r2SCAN+rVV10 predicts that PbS in P21/m has a cell volume (Z = 4) of 233.0 Å³.
r2SCAN gives Na$_{4}$Mn$_{3}$CdAs$_{4}$ in P-42m, #111 a volume of the conventional unit cell (12 atoms) of 256.6 Å³.
PET-OMat-S (machine-learned potential) predicts that beta-potassium bismuth disulfide has a unit-cell volume (hexagonal axes, 12 atoms) of 334.1 Å³ and a volume per atom of 27.84 Å³.
CHGNet 0.3.0 (machine-learned potential) predicts that alpha-elemental gallium (remark: doubtful: it relaxed to a cell whose proportions differ from the given one's by over 8%) has a volume of the conventional unit cell (8 atoms) of 165.0 Å³.
r2SCAN predicts that Sr$_{4}$Au$_{2}$O in I4/mmm, #139 has a unit cell volume (14 atoms) of 399.7 Å³.
MACE-MPA-0 (machine-learned potential) predicts that PdAuCuSn$_{2}$ in P3m1, #156 has a unit cell volume (5 atoms) of 96.86 Å³.
r2SCAN predicts that La$_{4}$RuCI$_{2}$ in P-3m1, #164 has a unit cell volume (8 atoms) of 236.6 Å³ and a volume per atom of 29.58 Å³.
SCAN predicts that La$_{3}$NiAl$_{5}$ in P-62m, #189 has a unit-cell volume of 203.7 Å³ and a number of formula units Z of 1.